Ag2Au5 in C2/c
functional: r²SCAN
closest Ag–Au contact distance: 2.89 Å
shortest Au–Au distance: 2.89 Å

La6TiGe2S14 in P3
functional: r²SCAN
closest Ge–S contact distance: 2.18 Å
closest Ti–S contact distance: 2.59 Å
closest La–S contact distance: 2.86 Å

Ce4SrS8 in C2/m, #12
functional: r2SCAN+rVV10
closest Ce–S contact distance: 2.71 Å
closest Sr–S contact distance: 2.99 Å

MnAg2TlCl6 in P1, #1
functional: r2SCAN+U+rVV10
closest Mn–Cl contact distance: 2.51 Å
closest Ag–Cl contact distance: 2.54 Å
closest Tl–Cl contact distance: 3.03 Å